Calculated properties

When Zn2Co4La3 (C2/m) is calculated with r2SCAN, the fractional change in magnetic moment per fractional change in volume is 1.57 and the bulk modulus is 67.5 GPa.